Compound & Space group & Case & Theory & Result \\
\hline
Rh$_{4}$Sb$_{4}$SeS$_{3}$ & No. 146 & - & LDA & hole eff. mass (directional harmonic avg.) 0.413 m_e \\
MoPt & No. 51 & -2.4% (010) biaxial strain & AM05 & cell volume per atom 14 Å^3/atom \\